Crystal  Space group  Functional  Unit cell volume [Å³]  Number of formula units Z
In<sub>2</sub>GaAlS<sub>6</sub>  C2/c, No. 15  r2SCAN+rVV10  897.7  4